compound; symmetry; method; result
CrIn2Se4; Imma; r²SCAN; volume of the unit cell (28 atoms) 710.0 Å³
Cs₂HfZrTe₆; Fm3̄m, #225; r²SCAN; "volume of the unit cell 1486 Å³; number of formula units Z 4"
Ta2Nb4O15; Cm; r²SCAN; "volume of the unit cell (42 atoms) 540.7 Å³; volume per atom 12.87 Å³"
ZrSeTe; P-3m1; PBE+D3(BJ); "volume of the unit cell 157.5 Å³; number of formula units Z 2; volume per atom 26.26 Å³"
Sb₂SeI; R3̄m, #166; rev-vdW-DF2; "volume of the unit cell (hexagonal axes) 780.7 Å³; number of formula units Z 6; volume per atom 32.53 Å³"
Pt₂SnSb; Pmmn, #59; r²SCAN; volume of the unit cell (Z = 2) 164.5 Å³
Tb₅Tl₃; I4/mcm, #140; r²SCAN; "volume of the unit cell 913.3 Å³; number of atoms in the cell 32"
LaScGe; I4/mmm, #139; r²SCAN; "volume of the unit cell 312.8 Å³; number of formula units Z 4"